Computed values

Q: What does r2SCAN give for TiTa₆Nb₅ in Immm?
A: The plasma energy is 5.30 eV, the √⟨v_F²⟩ is 3.76 ×10⁵ m/s, the electrical resistivity times electron MFP is 7.41 ×10⁻¹⁶ Ω m², the lowest Drude plasma frequency is 5.01 eV, the Drude plasma energy (maximum over directions) is 5.61 eV and the ρλ product along the best axis is 6.81 ×10⁻¹⁶ Ω m².

Q: What does r2SCAN+U give for CoFe₃V₂(PO₄)₆ in P1?
A: The C11 is 199 GPa, the C12 is 144 GPa, the C13 is 119 GPa, the C22 is 213 GPa, the C23 is 126 GPa and the C33 is 237 GPa.

Task: estimate the PBEsol result for Cd₂OS in Pnma.
Answer: V/N 18.6 A^3/atom

Q: What does HSE06 with spin–orbit coupling give for Sr₂NbO₃N in Cmcm?
A: The relaxation-time-normalized electrical conductivity of the undoped crystal at 900 K is 0.0010 ×10¹⁸ per Ω m s.